| Formula | Symmetry | System | Theory | Remark | Heat of solution from its element [eV] |
|---|---|---|---|---|---|
| trigonal Mo2C | P-31m, trigonal | Ag at infinite dilution | r²SCAN | it replaces Mo; with a chemical potential of -0.02 eV for the replaced atom | 2.49 |